Calculated properties

HSE06 with spin–orbit coupling predicts that BaCaSn (space group Pnma, No. 62) has an intrinsic carrier density at 300 K of 2.8e+14 per cm³, an intrinsic carrier density at 600 K of 2.2e+17 per cm³ and an intrinsic carrier density at 900 K of 3.1e+18 per cm³.

HSE06 with spin–orbit coupling predicts that GeSeS (space group Pmm2) has an intrinsic carrier density at 600 K of 8.1e+15 per cm³ and an intrinsic carrier density at 900 K of 3.1e+17 per cm³.

HSE06 with spin–orbit coupling predicts that ordered Mg0.25Cd0.75Te (space group I-42m, No. 121) has an intrinsic carrier density at 900 K of 4.3e+14 per cm³.

HSE06 with spin–orbit coupling predicts that BiGeTe3 (space group P-31m) has an intrinsic carrier density at 300 K of 1.4e+17 per cm³, an intrinsic carrier density at 600 K of 1.7e+18 per cm³ and an intrinsic carrier density at 900 K of 6.7e+18 per cm³.

r2SCAN with spin–orbit coupling gives HgIn4P4S (space group R3m, No. 160) (remark: The undoped crystal's own electrons and holes change the coefficient by 10 μV/K or more up to 10¹⁸ per cm³ at 900 K, and the second set's often at heavier doping and lower temperature too. Those values hang on the gap, and on giving electrons and holes the same relaxation time. r2SCAN usually makes a gap too narrow. HSE06 gives these bands a gap of 1.16 eV) an intrinsic carrier density at 600 K of 6.5e+15 per cm³ and an intrinsic carrier density at 900 K of 1.6e+17 per cm³.

r2SCAN with spin–orbit coupling gives β-PrZnPO (space group R-3m, No. 166) an intrinsic carrier density at 900 K of 2.1e+16 per cm³.

r2SCAN with spin–orbit coupling predicts that Hf2ZrNi4Bi4 (space group I-42m, No. 121) (remark: The undoped crystal's own electrons and holes change the coefficient by 10 μV/K or more up to 10¹⁸ per cm³ at 600 K and up to 10²⁰ at 900 K, and the second set's often at heavier doping and lower temperature too. Those values, of which some even have their sign reversed, hang on the gap, and on giving electrons and holes the same relaxation time. HSE06 gives these bands a gap of 0.63 eV) has an intrinsic carrier density at 300 K of 4.2e+14 per cm³, an intrinsic carrier density at 600 K of 4.9e+17 per cm³ and an intrinsic carrier density at 900 K of 7.5e+18 per cm³.

HSE06 with spin–orbit coupling gives AgAuP3 (space group C2/m, No. 12) an intrinsic carrier density at 300 K of 1.3e+14 per cm³, an intrinsic carrier density at 600 K of 8.6e+16 per cm³ and an intrinsic carrier density at 900 K of 1.1e+18 per cm³.

r2SCAN with spin–orbit coupling gives CdSe (space group Fm-3m) (remark: The undoped crystal's own electrons and holes change the coefficient by 10 μV/K or more up to 10²⁰ per cm³ at 300 K, up to 10²¹ at 600 K and up to 10²¹ at 900 K, and the second set's often at heavier doping and lower temperature too. Those values hang on the overlap, and on giving electrons and holes the same relaxation time. r2SCAN can close a real gap. HSE06 gives these bands a gap of 0.27 eV) an intrinsic carrier density at 300 K of 2.6e+19 per cm³, an intrinsic carrier density at 600 K of 7.2e+19 per cm³ and an intrinsic carrier density at 900 K of 1.3e+20 per cm³.

r2SCAN with spin–orbit coupling gives Ba8Bi4OF2 (space group I4/mmm, No. 139) (remark: The undoped crystal's own electrons and holes change the coefficient by 10 μV/K or more up to 10¹⁹ per cm³ at 300 K, up to 10¹⁹ at 600 K and up to 10²⁰ at 900 K, and the second set's often at heavier doping and lower temperature too. Those values hang on the gap, and on giving electrons and holes the same relaxation time. r2SCAN usually makes a gap too narrow. HSE06 gives these bands a gap of 0.38 eV) an intrinsic carrier density at 300 K of 4.7e+18 per cm³, an intrinsic carrier density at 600 K of 1.6e+19 per cm³ and an intrinsic carrier density at 900 K of 3.2e+19 per cm³.

r2SCAN with spin–orbit coupling predicts that GeTe2 (space group I-42d) (remark: The undoped crystal's own electrons and holes change the coefficient by 10 μV/K or more up to 10¹⁹ per cm³ at 600 K and up to 10²⁰ at 900 K, and the second set's often at heavier doping and lower temperature too. Those values, of which some even have their sign reversed, hang on the gap, and on giving electrons and holes the same relaxation time. r2SCAN usually makes a gap too narrow. HSE06 gives these bands a gap of 0.61 eV) has an intrinsic carrier density at 300 K of 8.1e+16 per cm³, an intrinsic carrier density at 600 K of 2.8e+18 per cm³ and an intrinsic carrier density at 900 K of 1.4e+19 per cm³.

r2SCAN with spin–orbit coupling predicts that HoBi2O4Br (space group P4/mmm) has an intrinsic carrier density at 900 K of 2.7e+15 per cm³.

HSE06 with spin–orbit coupling gives AgBiS2 (silver bismuth sulfide) (space group R-3m, No. 166) an intrinsic carrier density at 600 K of 1.3e+17 per cm³ and an intrinsic carrier density at 900 K of 2.4e+18 per cm³.

r2SCAN with spin–orbit coupling predicts that Ca2Mg2CuP3 (space group P63/mmc) (remark: The undoped crystal's own electrons and holes change the coefficient by 10 μV/K or more up to 10¹⁹ per cm³ at 900 K, and the second set's often at heavier doping and lower temperature too. Those values hang on the gap, and on giving electrons and holes the same relaxation time. r2SCAN usually makes a gap too narrow. HSE06 gives these bands a gap of 1.15 eV) has an intrinsic carrier density at 600 K of 6.3e+16 per cm³ and an intrinsic carrier density at 900 K of 1.3e+18 per cm³.

HSE06 with spin–orbit coupling gives Pt3Ge (space group I4/mcm, No. 140) an intrinsic carrier density at 300 K of 1.7e+20 per cm³, an intrinsic carrier density at 600 K of 2.6e+20 per cm³ and an intrinsic carrier density at 900 K of 4.1e+20 per cm³.

HSE06 with spin–orbit coupling gives NaCl-type yttrium bismuthide an intrinsic carrier density at 300 K of 5.9e+20 per cm³, an intrinsic carrier density at 600 K of 6.1e+20 per cm³ and an intrinsic carrier density at 900 K of 6.3e+20 per cm³.